{"compound": "rhombohedral Ba3O6RhSc", "space_group": "R-3c, rhombohedral", "system": "temperature: 600 K", "method": "DFT (r2SCAN)", "median mean free path of heat-carrying phonons [nm]": 13, "median speed of heat-carrying phonons [km s⁻¹]": 2.7, "τ_median of heat-conducting phonons [ps]": 4.8}
{"compound": "tetragonal Ag2BeSe4Si", "space_group": "I-4, tetragonal", "system": "temperature: 300 K", "method": "DFT (r2SCAN)", "median mean free path of heat-carrying phonons [nm]": 7.1, "median speed of heat-carrying phonons [km s⁻¹]": 1.4, "τ_median of heat-conducting phonons [ps]": 5.0}
{"compound": "tetragonal ordered BaW0.5Mo0.5O4", "space_group": "I-4, tetragonal", "system": "temperature: 300 K", "method": "DFT (r2SCAN)", "median mean free path of heat-carrying phonons [nm]": 20, "median speed of heat-carrying phonons [km s⁻¹]": 2.0, "τ_median of heat-conducting phonons [ps]": 8.3}
{"compound": "CuCo4AlSe8", "space_group": "F-43m", "system": "at 300 K", "method": "DFT (r2SCAN)", "median mean free path of heat-carrying phonons [nm]": 110, "median speed of heat-carrying phonons [km s⁻¹]": 2.7, "τ_median of heat-conducting phonons [ps]": 43}